DFT results

Within r²SCAN, Cu2ZnGeSe2S2 (Pmn21) is found to have an isochoric heat capacity (50 K) of 59.2 J/(mol K), an isochoric heat capacity (100 K) of 119.2 J/(mol K), an isochoric heat capacity (200 K) of 169.6 J/(mol K), an isochoric heat capacity (298 K) of 184.8 J/(mol K), an isochoric heat capacity (600 K) of 196.0 J/(mol K) and an isochoric heat capacity (1000 K) of 198.4 J/(mol K).

Zr<sub>2</sub>Co (I4/mcm) was studied in r²SCAN, where its isochoric heat capacity (50 K) equals 23.4 J/(mol K), its isochoric heat capacity (100 K) equals 52.2 J/(mol K), its isochoric heat capacity (200 K) equals 68.1 J/(mol K), its isochoric heat capacity (298 K) equals 71.7 J/(mol K), its isochoric heat capacity (600 K) equals 74.1 J/(mol K) and its isochoric heat capacity (1000 K) equals 74.4 J/(mol K).

Within r²SCAN, AgPtF<sub>6</sub> (P-1) is found to have an isochoric heat capacity (50 K) of 45.6 J/(mol K), an isochoric heat capacity (100 K) of 89.6 J/(mol K), an isochoric heat capacity (200 K) of 141.6 J/(mol K), an isochoric heat capacity (298 K) of 166.4 J/(mol K), an isochoric heat capacity (600 K) of 189.6 J/(mol K) and an isochoric heat capacity (1000 K) of 196.0 J/(mol K).

Within r2SCAN+U, Na<sub>2</sub>CrF<sub>4</sub> (P2<sub>1</sub>/c) is found to have an isochoric heat capacity (50 K) of 29.4 J/(mol K), an isochoric heat capacity (100 K) of 81.9 J/(mol K), an isochoric heat capacity (200 K) of 135.1 J/(mol K), an isochoric heat capacity (298 K) of 154.0 J/(mol K), an isochoric heat capacity (600 K) of 168.7 J/(mol K) and an isochoric heat capacity (1000 K) of 172.2 J/(mol K).

Within r²SCAN, K2Ta4O11 (R-3c) is found to have an isochoric heat capacity (50 K) of 53 J/(mol K), an isochoric heat capacity (100 K) of 139 J/(mol K), an isochoric heat capacity (200 K) of 260 J/(mol K), an isochoric heat capacity (298 K) of 325 J/(mol K), an isochoric heat capacity (600 K) of 393 J/(mol K) and an isochoric heat capacity (1000 K) of 411 J/(mol K).

Ti2Ni2AlSb (I-42d) was studied in r²SCAN, where its isochoric heat capacity (50 K) equals 19.8 J/(mol K), its isochoric heat capacity (100 K) equals 69.6 J/(mol K), its isochoric heat capacity (200 K) equals 119.4 J/(mol K), its isochoric heat capacity (298 K) equals 135.0 J/(mol K), its isochoric heat capacity (600 K) equals 145.8 J/(mol K) and its isochoric heat capacity (1000 K) equals 148.2 J/(mol K).

Within r2SCAN+U, NiRuSbO<sub>6</sub> (P-31c) is found to have an isochoric heat capacity (50 K) of 18.9 J/(mol K), an isochoric heat capacity (100 K) of 58.5 J/(mol K), an isochoric heat capacity (200 K) of 124.2 J/(mol K), an isochoric heat capacity (298 K) of 163.8 J/(mol K), an isochoric heat capacity (600 K) of 206.1 J/(mol K) and an isochoric heat capacity (1000 K) of 216.9 J/(mol K).

Within r2SCAN+rVV10, Cs<sub>2</sub>Te<sub>5</sub> (Cmcm) is found to have an isochoric heat capacity (50 K) of 119.0 J/(mol K), an isochoric heat capacity (100 K) of 155.4 J/(mol K), an isochoric heat capacity (200 K) of 169.4 J/(mol K), an isochoric heat capacity (298 K) of 172.2 J/(mol K), an isochoric heat capacity (600 K) of 174.3 J/(mol K) and an isochoric heat capacity (1000 K) of 174.3 J/(mol K).

Within r²SCAN, BaGa<sub>4</sub>O<sub>7</sub> (Pmn2<sub>1</sub>) is found to have an isochoric heat capacity (50 K) of 54 J/(mol K), an isochoric heat capacity (100 K) of 112 J/(mol K), an isochoric heat capacity (200 K) of 184 J/(mol K), an isochoric heat capacity (298 K) of 226 J/(mol K), an isochoric heat capacity (600 K) of 276 J/(mol K) and an isochoric heat capacity (1000 K) of 290 J/(mol K).

Ba<sub>2</sub>Zn<sub>7</sub>F<sub>18</sub> (P-1) was studied in r²SCAN, where its isochoric heat capacity (50 K) equals 124 J/(mol K), its isochoric heat capacity (100 K) equals 310 J/(mol K), its isochoric heat capacity (200 K) equals 516 J/(mol K), its isochoric heat capacity (298 K) equals 591 J/(mol K), its isochoric heat capacity (600 K) equals 651 J/(mol K) and its isochoric heat capacity (1000 K) equals 664 J/(mol K).

CaFeO2Cl (C2/m) was studied in r2SCAN+U, where its isochoric heat capacity (50 K) equals 18.0 J/(mol K), its isochoric heat capacity (100 K) equals 49.5 J/(mol K), its isochoric heat capacity (200 K) equals 86.5 J/(mol K), its isochoric heat capacity (298 K) equals 103.0 J/(mol K), its isochoric heat capacity (600 K) equals 118.5 J/(mol K) and its isochoric heat capacity (1000 K) equals 122.5 J/(mol K).

Within r²SCAN, Cu<sub>3</sub>Sn (Cmcm) is found to have an isochoric heat capacity (50 K) of 37.6 J/(mol K), an isochoric heat capacity (100 K) of 73.6 J/(mol K), an isochoric heat capacity (200 K) of 92.0 J/(mol K), an isochoric heat capacity (298 K) of 96.0 J/(mol K), an isochoric heat capacity (600 K) of 98.8 J/(mol K) and an isochoric heat capacity (1000 K) of 99.6 J/(mol K). In experiments on Cu3Sn (phase not stated), the heat capacity is 101 J/(mol K) (298 K).

Li<sub>3</sub>AuO<sub>3</sub> (P4<sub>2</sub>/mnm) was studied in r²SCAN, where its isochoric heat capacity (50 K) equals 18.2 J/(mol K), its isochoric heat capacity (100 K) equals 43.4 J/(mol K), its isochoric heat capacity (200 K) equals 95.9 J/(mol K), its isochoric heat capacity (298 K) equals 128.1 J/(mol K), its isochoric heat capacity (600 K) equals 160.3 J/(mol K) and its isochoric heat capacity (1000 K) equals 169.4 J/(mol K).

Pb<sub>2</sub>OF<sub>2</sub> (P4<sub>2</sub>/nmc) was studied in r²SCAN, where its isochoric heat capacity (50 K) equals 44.5 J/(mol K), its isochoric heat capacity (100 K) equals 78.5 J/(mol K), its isochoric heat capacity (200 K) equals 105.5 J/(mol K), its isochoric heat capacity (298 K) equals 114.5 J/(mol K), its isochoric heat capacity (600 K) equals 122.0 J/(mol K) and its isochoric heat capacity (1000 K) equals 123.5 J/(mol K).

Ba3Rh2MoO9 (P63/mmc) was studied in r²SCAN, where its isochoric heat capacity (50 K) equals 63 J/(mol K), its isochoric heat capacity (100 K) equals 140 J/(mol K), its isochoric heat capacity (200 K) equals 243 J/(mol K), its isochoric heat capacity (298 K) equals 297 J/(mol K), its isochoric heat capacity (600 K) equals 351 J/(mol K) and its isochoric heat capacity (1000 K) equals 364 J/(mol K).

SnGeO<sub>3</sub> (R-3) was studied in r2SCAN+rVV10, where its isochoric heat capacity (50 K) equals 15.0 J/(mol K), its isochoric heat capacity (100 K) equals 37.5 J/(mol K), its isochoric heat capacity (200 K) equals 72.0 J/(mol K), its isochoric heat capacity (298 K) equals 92.5 J/(mol K), its isochoric heat capacity (600 K) equals 114.5 J/(mol K) and its isochoric heat capacity (1000 K) equals 121.0 J/(mol K).

Ba<sub>3</sub>PdSn<sub>2</sub>O<sub>9</sub> (P-3m1) was studied in r²SCAN, where its isochoric heat capacity (50 K) equals 63 J/(mol K), its isochoric heat capacity (100 K) equals 165 J/(mol K), its isochoric heat capacity (200 K) equals 268 J/(mol K), its isochoric heat capacity (298 K) equals 314 J/(mol K), its isochoric heat capacity (600 K) equals 356 J/(mol K) and its isochoric heat capacity (1000 K) equals 368 J/(mol K).

Ba2Cu2ZrS5 (C2/m) was studied in r²SCAN, where its isochoric heat capacity (50 K) equals 78 J/(mol K), its isochoric heat capacity (100 K) equals 154 J/(mol K), its isochoric heat capacity (200 K) equals 215 J/(mol K), its isochoric heat capacity (298 K) equals 233 J/(mol K), its isochoric heat capacity (600 K) equals 245 J/(mol K) and its isochoric heat capacity (1000 K) equals 248 J/(mol K).

Cs2Rb2ZnBi2 (R-3m) was studied in r2SCAN+rVV10, where its isochoric heat capacity (50 K) equals 134.4 J/(mol K), its isochoric heat capacity (100 K) equals 159.6 J/(mol K), its isochoric heat capacity (200 K) equals 170.1 J/(mol K), its isochoric heat capacity (298 K) equals 172.2 J/(mol K), its isochoric heat capacity (600 K) equals 174.3 J/(mol K) and its isochoric heat capacity (1000 K) equals 174.3 J/(mol K).

olivine-type Ca<sub>2</sub>GeS<sub>4</sub> was studied in r2SCAN+rVV10, where its isochoric heat capacity (50 K) equals 37.8 J/(mol K), its isochoric heat capacity (100 K) equals 89.6 J/(mol K), its isochoric heat capacity (200 K) equals 140.0 J/(mol K), its isochoric heat capacity (298 K) equals 157.5 J/(mol K), its isochoric heat capacity (600 K) equals 170.1 J/(mol K) and its isochoric heat capacity (1000 K) equals 172.9 J/(mol K).

Sr<sub>3</sub>Co<sub>2</sub>O<sub>5</sub>Cl<sub>2</sub> (Imm2) was studied in r2SCAN+U, where its isochoric heat capacity (50 K) equals 58 J/(mol K), its isochoric heat capacity (100 K) equals 142 J/(mol K), its isochoric heat capacity (200 K) equals 227 J/(mol K), its isochoric heat capacity (298 K) equals 259 J/(mol K), its isochoric heat capacity (600 K) equals 288 J/(mol K) and its isochoric heat capacity (1000 K) equals 295 J/(mol K).

Co₂FeO₆Sn (R3) was studied in r2SCAN+U, where its isochoric heat capacity (50 K) equals 17 J/(mol K), its isochoric heat capacity (100 K) equals 62 J/(mol K), its isochoric heat capacity (200 K) equals 142 J/(mol K), its isochoric heat capacity (298 K) equals 187 J/(mol K), its isochoric heat capacity (600 K) equals 230 J/(mol K) and its isochoric heat capacity (1000 K) equals 242 J/(mol K).

InGaIrO6 (P-31c) was studied in r²SCAN, where its isochoric heat capacity (50 K) equals 23.4 J/(mol K), its isochoric heat capacity (100 K) equals 63.9 J/(mol K), its isochoric heat capacity (200 K) equals 128.7 J/(mol K), its isochoric heat capacity (298 K) equals 166.5 J/(mol K), its isochoric heat capacity (600 K) equals 207.0 J/(mol K) and its isochoric heat capacity (1000 K) equals 217.8 J/(mol K).

Rb<sub>2</sub>UO<sub>2</sub>Cl<sub>4</sub>·2H<sub>2</sub>O (P-1) was studied in r²SCAN, where its isochoric heat capacity (50 K) equals 118 J/(mol K), its isochoric heat capacity (100 K) equals 195 J/(mol K), its isochoric heat capacity (200 K) equals 261 J/(mol K), its isochoric heat capacity (298 K) equals 288 J/(mol K), its isochoric heat capacity (600 K) equals 318 J/(mol K) and its isochoric heat capacity (1000 K) equals 334 J/(mol K).